First-principles data

crystal & symmetry & theory & result \\
\hline
Ag1 Al1 Cu1 In1 Se4 & I$\bar{4}$ & HSE & conventional cell volume (Z = 2) 396.5 Å³ \\
Al3 Bi2 Ga1 P2 & C2 & HSE & conventional cell volume 407.2 Å³; number of formula units Z 2 \\
cesium fluoborate (CsBF$_{4}$) & Pnma & r²SCAN & conventional cell volume 424.6 Å³; number of formula units Z 4; volume per atom 17.69 Å³ \\
Ca3 Nb1 O4 & P2/c & GGA-PBEsol & conventional cell volume (Z = 2) 197.8 Å³; volume per atom 12.36 Å³ \\
Al4 Cr3 Sn6 & Ama2 & GGA-PBE & conventional cell volume (52 atoms) 1031 Å³; volume per atom 19.82 Å³ \\
Ag4Al2Ga & Pm & PET-MAD-S 1.6 (machine-learned potential) & conventional cell volume 234.5 Å³; number of atoms in the cell 14; volume per atom 16.75 Å³ \\
Ag2 Sn1 Te4 Zn1 & I$\bar{4}$2m & r²SCAN & conventional cell volume (Z = 2) 515.4 Å³ \\
Cs6 Fe2 O5 & C2/m & PBE+U & conventional cell volume (26 atoms) 705.1 Å³; volume per atom 27.12 Å³ \\
dwornikite (NiSO$_{4}$·H$_{2}$O) & - & r2SCAN+U & conventional cell volume 344.2 Å³; number of atoms in the cell 36; volume per atom 9.560 Å³ \\
palladium monoselenide (PdSe) & P6$_{3}$mc & PET-OMAD-S (machine-learned potential) & conventional cell volume 86.05 Å³; number of atoms in the cell 4; volume per atom 21.51 Å³ \\
Ir3 Ti1 & I4/mmm & PBE+SOC & conventional cell volume 117.2 Å³; number of formula units Z 2 \\
Ba2 Cd1 Hg1 Te4 & Pmn2$_{1}$ & GGA-PBEsol & conventional cell volume 585.2 Å³; number of formula units Z 2 \\
Ac3 In1 & P6$_{3}$/mmc & PET-OMat-S (machine-learned potential) & conventional cell volume (Z = 2) 308.8 Å³; volume per atom 38.61 Å³ \\
alpha-elemental iron & - & PET-OMat-S (machine-learned potential) & conventional cell volume 22.77 Å³; number of atoms in the cell 2 \\
Sc2RhZn3 & R-3m & GGA-PBEsol & conventional cell volume (hexagonal axes, 18 atoms) 286.2 Å³ \\
As1 Bi1 P1 Sb1 Sc4 & P2/m & PET-MAD-S 1.6 (machine-learned potential) & conventional cell volume (Z = 1) 184.0 Å³; volume per atom 23.00 Å³ \\
RbZnPO4 & P21 & r²SCAN & conventional cell volume (28 atoms) 428.4 Å³ \\
Co9 Fe1 Pt2 & P3m1 & GGA-PBEsol & conventional cell volume (12 atoms) 138.3 Å³ \\
antiperovskite Ca$_{3}$SnO & - & AM05 & conventional cell volume (Z = 1) 109.8 Å³ \\
Bi1 Ni10 Se3 Ta2 & Amm2 & r2SCAN+rVV10 & conventional cell volume 482.9 Å³; number of atoms in the cell 32; volume per atom 15.09 Å³ \\
Cu3 Gd1 O8 Pb2 Sr2 & P4/mmm & r²SCAN & conventional cell volume 229.9 Å³; number of atoms in the cell 16 \\
Al4 Co2 Rh1 & R$\bar{3}$m & HSE & conventional cell volume (hexagonal axes) 275.6 Å³; number of formula units Z 3; volume per atom 13.12 Å³ \\
Ba1 Br3 Cs1 & I4/mcm & HISS & conventional cell volume 922.8 Å³; number of atoms in the cell 20 \\
C2 Si1 Ti3 & P6$_{3}$/mmc & HSE & conventional cell volume (12 atoms) 141.8 Å³ \\